DFT results

## I41md NbAs(001) on P42/nmc ZrO2(001)
r2SCAN+rVV10 results
shortest interatomic distance across the interface: 2.06 Å

## cubic Pd3Sn(100) grown on cubic KMnF3(100)
r2SCAN+rVV10 results
shortest interatomic distance across the interface: 2.46 Å
interfacial dipole energy: 0.721 eV

## P63/mmc CrSb(10-10) on P-3m1 CaMg2N2(10-11)
r2SCAN+rVV10 results
shortest interatomic distance across the interface: 2.20 Å
interfacial dipole energy: 2.91 eV

## P-Ti3AlC(110) grown on orthorhombic MgTe2O5(001)
r2SCAN+rVV10 results
shortest interatomic distance across the interface: 1.85 Å
interfacial dipole energy: 0.27 eV

## quartz-type AlAsO4(0001) grown on orthorhombic Ca3VN3(010)
r2SCAN+rVV10 results
shortest interatomic distance across the interface: 1.86 Å

## face-centered cubic Au(100) grown on monoclinic SrAl4O7(100)
r2SCAN+rVV10 results
shortest interatomic distance across the interface: 2.32 Å
interfacial dipole energy: 1.49 eV

## cubic Cu3VS4(110) grown on orthorhombic TcP3(100)
r2SCAN+rVV10 results
shortest interatomic distance across the interface: 2.13 Å

## tetragonal Nb5Se4(100) grown on cubic GeTe(110)
r2SCAN+rVV10 results
shortest interatomic distance across the interface: 2.65 Å
interfacial dipole energy: -0.22 eV

## hexagonal NbN(10-10) grown on orthorhombic Sc2Te3(001)
r2SCAN+rVV10 results
shortest interatomic distance across the interface: 2.27 Å
interfacial dipole energy: 0.32 eV

## H-phase Ti2AlN(0001) grown on cubic Ba2MgWO6(111)
r2SCAN+rVV10 results
shortest interatomic distance across the interface: 2.02 Å
interfacial dipole energy: 3.98 eV

## tetragonal NbP(001) grown on trigonal Te(10-10)
r2SCAN+rVV10 results
shortest interatomic distance across the interface: 2.78 Å

## tetragonal FeNi(100) grown on cubic Mg2Sn(110), lattice match 2
r2SCAN+rVV10 results
shortest interatomic distance across the interface: 2.50 Å
interfacial dipole energy: 0.570 eV